First-principles data

[DFT-r2SCAN] NbGaBa2O6 (Fm-3m), ε_biax = +3% in the (111) plane: calculated band gap = 3.50 eV
[r2SCAN+rVV10] As5P3 (P3m1): calculated band gap = 0.00 eV
[PBEsol+DMFT] γ-MnO2 (C2/m) (remark: not the ground state): calculated band gap = 1.69 eV [experiment: MnO2 (β, P42/mnm): band gap = 0.26 eV]
[DFT-HSE06] PtNi2Fe (I-4m2): calculated band gap = 0.00 eV
[HSE12s] Sn4Ag2Au (C2/m), ε_biax = +3% in the (001) plane, all other strains zero: calculated band gap = 0.00 eV
[TASK] Bi4PtPd3Y4 (P-43m): calculated band gap = 0.00 eV
[DFT-HSE06] ordered BaTe0.5S0.5 (P63/mmc): calculated band gap = 2.31 eV
[DFT-HSE06] RuMnSr4O8 (P4/mmm): calculated band gap = 0.00 eV
[DFT-HSE06] CePS4 (I41/acd): calculated band gap = 3.46 eV
[DFT-HSE06] GaAlSe3 (Pmm2), (2+2) SL: calculated band gap = 1.90 eV
[DFT-r2SCAN] Ti3MoC4 (R-3m): calculated band gap = 0.00 eV
[DFT-r2SCAN] Bi6NbO12 (R-3): calculated band gap = 0.00 eV